Simulation summary

| crystal | space group | method | result |
|---|---|---|---|
| AgCuAsO4 | I-4 | DFT-r2SCAN | cell volume (14 atoms) 189.2 Å³; volume per atom 13.52 Å³ |
| HoVC4 | Pbam | DFT-PBE | conventional cell volume (24 atoms) 226.1 Å³ |
| IrNi2Si6 | Immm | DFT-PBE | cell volume V 253.2 Å³; number of formula units Z 2 |
| 2H-tin disulfide | - | PBE+D3 | cell volume (Z = 1) 69.63 Å³ |
| Hg3MgSe2Te2 | R3m | optPBE-vdW | unit cell volume (hexagonal axes) 797.7 Å³; number of atoms in the cell 24 |
| Be3Ga7AlI16 | P1 | r2SCAN+rVV10 | unit cell volume 954.5 Å³; number of atoms in the cell 27 |
| Mg2Cd4S3Se3 | Cm | DFT-HSE06 | volume of the conventional unit cell (Z = 2) 499.3 Å³ |
| perovskite YbVO3 | - | DFT-r2SCAN | volume of the unit cell 217.2 Å³; number of formula units Z 4 |
| Ga2AlNSb2 | I-4m2 | DFT-PBEsol | volume of the conventional unit cell 237.8 Å³; number of formula units Z 2 |
| ZnNi2O4 | Imma | DFT-PBEsol | unit cell volume 272.0 Å³; number of formula units Z 4; volume per atom 9.716 Å³ |
| 4H-germanium | P63/mmc | DFT-r2SCAN | volume of the conventional unit cell 182.8 Å³; number of atoms in the cell 8 |
| Ti6Ga2Se | Fm-3m | DFT-HSE06 | conventional cell volume (36 atoms) 633.4 Å³ |